1. MgFeF5 [C2/c]: r2SCAN+U hole band mass in a direction inclined at 4° to [100] 5.8 m_0, m_h* along b 9.8 m_0
2. (110) Ta3Cr3C surface [Fd-3m], terminated by a half layer of Cr, with Ta2Cr3C beneath: r²SCAN work function Φ 4.08 eV
3. SrTeO3 [P21/c]: HSE06 ΔH_f -1.95 eV/atom
4. orthorhombic KCuO2(010) grown on tetragonal BaTe3(100): r2SCAN+rVV10 with HSE06 band edges valence-band edge of the film above that of the substrate -0.00921 eV, conduction-band edge of the film above that of the substrate 1.55 eV